DFT results

Crystal & Symmetry & Functional & Result & measured \\
\hline
Ir$_4$EuB$_4$ & P4$_2$/n & DFT-r2SCAN & shear modulus 81.3 GPa; Young's modulus 219 GPa; Poisson ratio 0.35; density 13.8 g/cm³; hydrostatic bulk modulus 234 GPa; universal anisotropy index 0.41 & - \\
Ni$_3$Sc$_2$Ge & P6$_3$/mmc & DFT-r2SCAN & shear modulus 77.3 GPa; Young's modulus 198 GPa; Poisson ratio 0.28; density 6.68 g/cm³; hydrostatic bulk modulus 149 GPa; universal anisotropy index 0.39 & - \\
NASICON CuTi$_2$P$_3$O$_{12}$ & - & DFT-r2SCAN & shear modulus 52.3 GPa; Young's modulus 138 GPa; Poisson ratio 0.32; density 3.33 g/cm³; hydrostatic bulk modulus 127 GPa; universal anisotropy index 0.60 & - \\
olivine FeMgSiO$_4$ & - & r2SCAN+U & shear modulus 59 GPa; Young's modulus 155 GPa & - \\
ordered BaZn$_2$In$_{0.5}$Al$_{1.5}$ & P-4m2 & DFT-r2SCAN & shear modulus 32.3 GPa; Young's modulus 80.2 GPa; Poisson ratio 0.24; density 5.23 g/cm³; hydrostatic bulk modulus 51.2 GPa; universal anisotropy index 0.31 & - \\
La6Ga2ON & Fm-3m & r2SCAN+rVV10 & shear modulus 43.5 GPa; Young's modulus 109 GPa; Poisson ratio 0.25; density 6.60 g/cm³; hydrostatic bulk modulus 73.5 GPa; universal anisotropy index 0.16 & - \\
Y2Pd4ZnAl3 & P-4m2 & DFT-r2SCAN & shear modulus 11.7 GPa; Young's modulus 33.7 GPa; Poisson ratio 0.44; density 6.79 g/cm³; hydrostatic bulk modulus 88.6 GPa; universal anisotropy index 23 & - \\
alpha-Ta2C & P-3m1 & DFT (LDA) & shear modulus 145 GPa; Young's modulus 371 GPa & - \\
Au$_2$LaCaSb$_2$ & P6$_3$/mmc & r2SCAN+rVV10 & shear modulus 31.2 GPa; Young's modulus 81.0 GPa; Poisson ratio 0.30; density 8.65 g/cm³; hydrostatic bulk modulus 62.1 GPa; universal anisotropy index 0.29 & - \\
Mg4W2O9 & C2/c & r2SCAN+U & shear modulus 77 GPa; Young's modulus 198 GPa & - \\
InMnCu$_2$ & Fm-3m & DFT-r2SCAN & shear modulus 38 GPa; Young's modulus 101 GPa & - \\
Al$_{17}$La$_2$ & R-3m & DFT-r2SCAN & shear modulus 31.1 GPa; Young's modulus 82.8 GPa; Poisson ratio 0.33; density 3.50 g/cm³; hydrostatic bulk modulus 80.9 GPa; universal anisotropy index 0.13 & - \\
Cr$_6$Ti$_5$HfGe$_6$ & Amm2 & DFT-r2SCAN & shear modulus 88 GPa; Young's modulus 212 GPa & - \\
PtLaSi$_2$ & Cmcm & DFT-r2SCAN & shear modulus 65 GPa; Young's modulus 166 GPa & - \\
AgVO$_5$As & C2/c & r2SCAN+U & shear modulus 49.8 GPa; Young's modulus 131 GPa; Poisson ratio 0.31; density 5.45 g/cm³; hydrostatic bulk modulus 114 GPa; universal anisotropy index 1.5 & - \\
Hf$_3$NdS$_6$ & Cmcm & r2SCAN+rVV10 & shear modulus 40 GPa; Young's modulus 101 GPa & - \\
VRhIn$_2$Zn$_2$O$_9$ & Cmcm & DFT-r2SCAN & shear modulus 73 GPa; Young's modulus 192 GPa & - \\
Mn$_2$MgS$_4$ & P2/m & DFT-r2SCAN & shear modulus 35.7 GPa; Young's modulus 84.3 GPa; Poisson ratio 0.18; density 3.34 g/cm³; hydrostatic bulk modulus 39.4 GPa; universal anisotropy index 0.80 & - \\
Sn$_2$ZnMgSr & P4/nmm & DFT-r2SCAN & shear modulus 29.2 GPa; Young's modulus 73.0 GPa; Poisson ratio 0.25; density 5.29 g/cm³; hydrostatic bulk modulus 48.3 GPa; universal anisotropy index 0.29 & - \\
(C$_{16}$H$_{17}$ONSe)(C$_{16}$H$_{17}$O$_2$N) & P1 & r2SCAN+D4 & shear modulus 4 GPa; Young's modulus 10 GPa & - \\
Al$_3$Ru$_2$MnTi$_3$ & P-62m & DFT-r2SCAN & shear modulus 64.7 GPa; Young's modulus 172 GPa; Poisson ratio 0.33; density 6.11 g/cm³; hydrostatic bulk modulus 170 GPa; universal anisotropy index 0.12 & - \\
Ag$_2$OF$_3$ & P-1 & r2SCAN+rVV10 & shear modulus 17.2 GPa; Young's modulus 46.6 GPa; Poisson ratio 0.35; density 5.82 g/cm³; hydrostatic bulk modulus 43.1 GPa; universal anisotropy index 3.2 & - \\
stibivanite-2O (VSb$_2$O$_5$) & - & r2SCAN+U & shear modulus 24.7 GPa; Young's modulus 56.7 GPa; Poisson ratio 0.15; density 5.16 g/cm³; hydrostatic bulk modulus 23.6 GPa; universal anisotropy index 2.6 & density = 5.26 g/cm³ (stibivanite-2O, calculated from X-ray cell) \\
ordered NbSe$_{0.5}$S$_{1.5}$ & R-3m & r2SCAN+rVV10 & shear modulus 24.8 GPa; Young's modulus 62.9 GPa; Poisson ratio 0.27; density 4.83 g/cm³; hydrostatic bulk modulus 37.3 GPa; universal anisotropy index 7.1 & - \\